First-principles data

Be3PoTe2 [P3m1] by r2SCAN+rVV10 -> dimensionless Fröhlich parameter α (electrons) 0.20, binding energy of the large electron polaron 11.7 meV, phonon-renormalised electron mass (Fröhlich polaron) 0.371 m_0, hole Fröhlich coupling constant α 0.20, hole Fröhlich polaron binding energy E_pol 11.8 meV, Fröhlich polaron mass for holes 0.375 m_0